{"compound": "RhInSb", "space_group": "F-43m", "method": "r2SCAN meta-GGA", "C11 [GPa]": 160, "C12 [GPa]": 89.5, "C44 [GPa]": 28.0}
{"compound": "ZnNi2TeO6", "space_group": "Pnnm", "method": "r²SCAN+U", "net magnetic moment μ [μB/atom]": 0.00}
{"compound": "film of orthorhombic CsS(011) on hexagonal MoTe2(0001)", "method": "r²SCAN+rVV10 with HSE06 band edges", "valence band offset (CsS relative to MoTe2) [eV]": 0.517, "conduction band offset (CsS relative to MoTe2) [eV]": 2.01}
{"compound": "gallium mononitride", "system": "interstitial Li (Li_i), growth conditions most conducive to defect formation", "method": "r²SCAN with HSE06 band edges", "energy of defect formation with the Fermi level at the gap centre [eV]": 0.82}
{"compound": "suanite (dimagnesium diborate)", "method": "r2SCAN meta-GGA", "slope of E_g versus pressure [meV/GPa]": 62.0, "calculated derivative of the band gap with respect to ln V [eV]": -7.67, "calculated V(∂E_g^dir/∂V) [eV]": -7.68, "bulk modulus of elasticity [GPa]": 124}
{"compound": "glassy Se0.69Ge0.26Te0.05", "method": "r²SCAN+rVV10", "remark": "a learned potential made the glass; this method failed its lab check; its conductivities tend to be low", "κ_AF(100 K) [W m⁻¹ K⁻¹]": 0.119, "κ_AF(150 K) [W m⁻¹ K⁻¹]": 0.128, "κ_AF(200 K) [W m⁻¹ K⁻¹]": 0.132, "κ_AF(250 K) [W m⁻¹ K⁻¹]": 0.134, "κ_AF(400 K) [W m⁻¹ K⁻¹]": 0.136, "κ_AF(500 K) [W m⁻¹ K⁻¹]": 0.137}
{"compound": "KAgCeCl6", "space_group": "P-31c", "method": "r²SCAN+rVV10", "formation energy from the elements [eV per atom]": -1.94}
{"compound": "La4Ge2As", "space_group": "I-42d", "method": "r2SCAN meta-GGA", "formation energy from the elements [eV per atom]": -1.16}